Calculations on O8ScSe2V [P2_1/c] with DFT-r2SCAN yield an electron effective mass for density of states calculations of 16 m_0, an effective conduction band density of states (300 K) of 1.6e+21 cm^-3, an energy offset of the second conduction band from the first of 0.00 eV, a m_h* of 5.0 m_0, a valence band DOS mass of 8.3 m_0 and a N_v at 300 K of 6e+20 cm^-3. With r²SCAN+rVV10, we obtain for C16H18N2O3S [P-1] an electron effective mass for density of states calculations of 8.9 m_0, an effective conduction band density of states (300 K) of 6.7e+20 cm^-3, an energy offset of the second conduction band from the first of 0.06 eV, a m_h* of 17 m_0, a valence band DOS mass of 9.3 m_0 and a N_v at 300 K of 7.1e+20 cm^-3. With r²SCAN+rVV10, we obtain for the cesium thallium bromide CsTl3Br4 [Cmmm] an electron effective mass for density of states calculations of 0.66 m_0, an effective conduction band density of states (300 K) of 1.4e+19 cm^-3, an energy offset of the second conduction band from the first of 0.32 eV, a m_h* of 0.52 m_0, a valence band DOS mass of 0.71 m_0 and a N_v at 300 K of 1.5e+19 cm^-3. Calculations on the cesium niobium iodide Cs3Nb2I9 [P6_3/mmc] with r²SCAN+rVV10 yield an electron effective mass for density of states calculations of 10 m_0, an effective conduction band density of states (300 K) of 8e+20 cm^-3, a separation between the lowest conduction band and the next one of the same spin of 0.00 eV, a m_h* of 3.0 m_0, a valence band DOS mass of 4.1 m_0 and a N_v at 300 K of 2.1e+20 cm^-3. With DFT-r2SCAN, we obtain for the barium silver oxide BaAg2O4 [I4_1/a] an electron effective mass for density of states calculations of 10 m_0, an effective conduction band density of states (300 K) of 8.4e+20 cm^-3, an energy offset of the second conduction band from the first of 0.09 eV, a m_h* of 5.7 m_0, a valence band DOS mass of 13 m_0 and a N_v at 300 K of 1.2e+21 cm^-3. With r²SCAN+rVV10, we obtain for Cs4V2Se7 [C2/m] an electron effective mass for density of states calculations of 2.2 m_0, an effective conduction band density of states (300 K) of 8.2e+19 cm^-3, an energy offset of the second conduction band from the first of 0.01 eV, a m_h* of 0.61 m_0, a valence band DOS mass of 1.1 m_0 and a N_v at 300 K of 2.9e+19 cm^-3. With r²SCAN+rVV10, we obtain for K3VTe4 [I-43m] an electron effective mass for density of states calculations of 1.7 m_0, an effective conduction band density of states (300 K) of 5.5e+19 cm^-3, an energy offset of the second conduction band from the first of 0.00 eV, a m_h* of 0.75 m_0, a valence band DOS mass of 1.6 m_0 and a N_v at 300 K of 4.9e+19 cm^-3. With DFT-r2SCAN, we obtain for the lanthanum erbium sulfide LaErS3 [Pnma] an electron effective mass for density of states calculations of 0.47 m_0, an effective conduction band density of states (300 K) of 8.2e+18 cm^-3, an energy offset of the second conduction band from the first of 0.14 eV, a m_h* of 1.6 m_0, a valence band DOS mass of 1.4 m_0 and a N_v at 300 K of 4.3e+19 cm^-3. With r²SCAN+U, we obtain for the zinc manganese tantalum oxide Zn3Mn2Ta4O16 [P1] an electron effective mass for density of states calculations of 6.7 m_0, an effective conduction band density of states (300 K) of 4.4e+20 cm^-3, a separation between the lowest conduction band and the next one of the same spin of 1.89 eV, an energy separation to the opposite-spin conduction band minimum of 0.15 eV, a m_h* of 13 m_0 and a valence band DOS mass of 7.4 m_0. With r²SCAN+rVV10, we obtain for Rb2NiFeS4 [Fddd] an electron effective mass for density of states calculations of 3.3 m_0, an effective conduction band density of states (300 K) of 1.5e+20 cm^-3, a separation between the lowest conduction band and the next one of the same spin of 0.00 eV, an energy separation to the opposite-spin conduction band minimum of 0.68 eV, a m_h* of 0.67 m_0 and a valence band DOS mass of 1.8 m_0. With r²SCAN+rVV10, we obtain for the barium calcium zinc phosphide BaCaZnP2 [Cmc2_1] an electron effective mass for density of states calculations of 0.47 m_0, an effective conduction band density of states (300 K) of 8.2e+18 cm^-3, an energy offset of the second conduction band from the first of 1.22 eV, a m_h* of 0.58 m_0, a valence band DOS mass of 1.0 m_0 and a N_v at 300 K of 2.5e+19 cm^-3. Calculations on the scandium protactinium vanadium oxide ScPaVO6 [C2] with DFT-r2SCAN yield an electron effective mass for density of states calculations of 12 m_0, an effective conduction band density of states (300 K) of 1.1e+21 cm^-3, a separation between the lowest conduction band and the next one of the same spin of 0.00 eV, an energy separation to the opposite-spin conduction band minimum of 0.58 eV, a m_h* of 10 m_0 and a valence band DOS mass of 8.5 m_0. With DFT-r2SCAN, we obtain for the potassium plutonium titanium oxide KPuTiO6 [P-31c] an electron effective mass for density of states calculations of 23 m_0, an effective conduction band density of states (300 K) of 2.8e+21 cm^-3, a separation between the lowest conduction band and the next one of the same spin of 0.00 eV, a m_h* of 10 m_0, a valence band DOS mass of 6.6 m_0 and a N_v at 300 K of 4.3e+20 cm^-3. With DFT-r2SCAN, we obtain for yttrium hexacyanocobaltate [P6_3/mmc] an electron effective mass for density of states calculations of 1.6 m_0, an effective conduction band density of states (300 K) of 5e+19 cm^-3, an energy offset of the second conduction band from the first of 0.06 eV, a m_h* of 4.6 m_0, a valence band DOS mass of 9.4 m_0 and a N_v at 300 K of 7.2e+20 cm^-3. With r²SCAN+rVV10, we obtain for AgBrFRb [P-6m2] an electron effective mass for density of states calculations of 0.32 m_0, an effective conduction band density of states (300 K) of 4.5e+18 cm^-3, an energy offset of the second conduction band from the first of 4.00 eV, a m_h* of 1.4 m_0, a valence band DOS mass of 2.9 m_0 and a N_v at 300 K of 1.3e+20 cm^-3. Calculations on C10H20N2O8 [Pc] with r²SCAN+rVV10 yield an electron effective mass for density of states calculations of 8.5 m_0, an effective conduction band density of states (300 K) of 6.2e+20 cm^-3, an energy offset of the second conduction band from the first of 0.00 eV, a m_h* of 15 m_0, a valence band DOS mass of 11 m_0 and a N_v at 300 K of 8.6e+20 cm^-3. With r²SCAN+rVV10, we obtain for the potassium thulium tin chloride KTmSnCl6 [P312] an electron effective mass for density of states calculations of 2.4 m_0, an effective conduction band density of states (300 K) of 9.3e+19 cm^-3, an energy offset of the second conduction band from the first of 0.40 eV, a m_h* of 5.7 m_0, a valence band DOS mass of 7.2 m_0 and a N_v at 300 K of 4.9e+20 cm^-3. With DFT-r2SCAN, we obtain for AgCd2PaO6 [C2/m] an electron effective mass for density of states calculations of 11 m_0, an effective conduction band density of states (300 K) of 9.7e+20 cm^-3, an energy offset of the second conduction band from the first of 1.65 eV, a m_h* of 2.6 m_0, a valence band DOS mass of 5.9 m_0 and a N_v at 300 K of 3.6e+20 cm^-3. Calculations on the sodium copper platinum oxide Na2CuPt2O6 [C2/m] with DFT-r2SCAN yield an electron effective mass for density of states calculations of 11 m_0, an effective conduction band density of states (300 K) of 9.5e+20 cm^-3, a separation between the lowest conduction band and the next one of the same spin of 0.54 eV, a m_h* of 26 m_0, a valence band DOS mass of 18 m_0 and a N_v at 300 K of 1.9e+21 cm^-3. With r²SCAN+rVV10, we obtain for C32H26O6 [P-1] an electron effective mass for density of states calculations of 2.7 m_0, an effective conduction band density of states (300 K) of 1.1e+20 cm^-3, an energy offset of the second conduction band from the first of 0.21 eV, a m_h* of 5.0 m_0, a valence band DOS mass of 5.8 m_0 and a N_v at 300 K of 3.5e+20 cm^-3. Calculations on yttrium oxyselenide [I4/mmm] with DFT-r2SCAN yield an electron effective mass for density of states calculations of 6.0 m_0, an effective conduction band density of states (300 K) of 3.7e+20 cm^-3, an energy offset of the second conduction band from the first of 1.48 eV, a m_h* of 0.64 m_0, a valence band DOS mass of 3.5 m_0 and a N_v at 300 K of 1.7e+20 cm^-3. With r²SCAN+rVV10, we obtain for At2Ca2Cl5Cs3 [I4/mmm] an electron effective mass for density of states calculations of 0.39 m_0, an effective conduction band density of states (300 K) of 6.1e+18 cm^-3, an energy offset of the second conduction band from the first of 0.00 eV, a m_h* of 2.1 m_0, a valence band DOS mass of 5.1 m_0 and a N_v at 300 K of 2.9e+20 cm^-3. Calculations on the potassium hafnium sulfide K2HfS3 [Cmcm] with r²SCAN+rVV10 yield an electron effective mass for density of states calculations of 1.1 m_0, an effective conduction band density of states (300 K) of 3.1e+19 cm^-3, an energy offset of the second conduction band from the first of 1.09 eV, a m_h* of 0.88 m_0, a valence band DOS mass of 1.6 m_0 and a N_v at 300 K of 5.1e+19 cm^-3. Calculations on the sodium lithium neptunium selenide Na3LiNp2Se6 [C2/m] with r²SCAN+rVV10 yield an electron effective mass for density of states calculations of 21 m_0, an effective conduction band density of states (300 K) of 2.4e+21 cm^-3, a separation between the lowest conduction band and the next one of the same spin of 0.05 eV, a m_h* of 10 m_0, a valence band DOS mass of 6.0 m_0 and a N_v at 300 K of 3.7e+20 cm^-3.